Simulation summary

Within DFT (r2SCAN), La2Au4GeBi (P-3m1) is found to have an electron occupation of the 6p subshell per bismuth atom of 3.6 and an EF-referenced center of mass of the occupied Bi 6p partial DOS of -2.82 eV.
ScTaFeRu (F-43m) was studied in DFT (r2SCAN), where its electron occupation of the 4d subshell per ruthenium atom equals 7.4 and its EF-referenced center of mass of the occupied Ru 4d partial DOS equals -2.96 eV.